r2SCAN+rVV10 gives tetragonal AgCuIn$_2$Se$_4$ (I$\bar{4}$) a heat capacity C$_v$ at 50 K of 84.8 J/(mol K), a heat capacity C$_v$ at 100 K of 145.6 J/(mol K), a heat capacity C$_v$ at 200 K of 182.4 J/(mol K), a heat capacity C$_v$ at 298 K of 191.2 J/(mol K), a heat capacity C$_v$ at 600 K of 197.6 J/(mol K) and a heat capacity C$_v$ at 1000 K of 199.2 J/(mol K). r²SCAN gives tetragonal Ba$_2$AgZn$_3$Sn$_4$ (P$\bar{4}$m2) an energy above the convex hull of 7 meV per atom, a crystal binding energy relative to isolated atoms of 2.89 eV per atom, a total density of states (TDOS) at E$_F$ of 0.28 per eV per atom, a Sommerfeld parameter γ from the bare DOS at E$_F$ of 6.5 mJ/(mol K²), a ρ$_{calc}$ of 6.76 g cm⁻³ and a formation energy per atom including spin-orbit coupling of -0.452 eV per atom.